{"formula": "Ca2Se", "sg": "R-3m", "xc": "PBE", "unit cell volume (hexagonal axes, Z = 6) [Å³]": 589.1}
{"formula": "RbCs3N6I2", "sg": "P4", "xc": "SCAN+rVV10", "volume of the unit cell [Å³]": 341.4, "number of formula units Z": 1}
{"formula": "MoReS2Te2", "sg": "P3m1", "xc": "PBE+D3(BJ)", "volume of the unit cell (Z = 1) [Å³]": 120.1, "volume per atom [Å³]": 20.02}
{"formula": "Ti2Hf", "sg": "P-62m", "xc": "r²SCAN", "unit-cell volume (6 atoms) [Å³]": 114.2, "volume per atom [Å³]": 19.03}